Computed values

r2SCAN meta-GGA gives Mn2HfAsP (P4/nmm) (remark: another spin order may be lower) a net magnetic moment of 3.02 μB/formula unit.
r2SCAN meta-GGA predicts that Fe4PtCo2 (I4mm) (remark: another spin order may be lower) has a net magnetic moment of 15.50 μB/formula unit.
PBE+U gives Mn7InO12 (C2/m) (remark: another spin order may be lower) a net magnetic moment of 28.0 μB/formula unit.
HSE06 hybrid DFT gives MoNb2Se4Te2 (P3m1) (remark: another spin order may be lower) a net magnetic moment of 1.94 μB/formula unit.
r2SCAN meta-GGA gives SnZrO4 (P2/c) a net magnetic moment of 0.00 μB/formula unit.
r2SCAN meta-GGA predicts that SrNiSi2O6 (C2/c) (remark: other calculations of this phase find no net moment) has a net magnetic moment of 2.0 μB/formula unit.
r2SCANh predicts that SnHf3O8 (P2) has a net magnetic moment of 0.00 μB/formula unit.
mBEEF predicts that Rb2VCl3F (Immm) (remark: not the ground state) has a net magnetic moment of 3.00 μB/formula unit.
LDA (VWN) predicts that lanthanum gadolinium oxide (P3m1) (remark: other calculations of this phase find no net moment) has a net magnetic moment of 7.0 μB/formula unit.
r2SCAN meta-GGA predicts that SnBeF4 (P21/m) has a net magnetic moment of 0.00 μB/formula unit.
r2SCAN meta-GGA predicts that MnCuS2 (R3m) (remark: the magnetic order is undecided) has a net magnetic moment of 4.0 μB/formula unit.
r2SCAN+rVV10 predicts that copper metasilicate (Pmma) (remark: not the ground state) has a net magnetic moment of 1.0 μB/formula unit.